Sc6IrZn5 (Cmmm, orthorhombic); DFT (r2SCAN); unit cell volume (24 atoms): 433.7 Å³; volume per atom: 18.07 Å³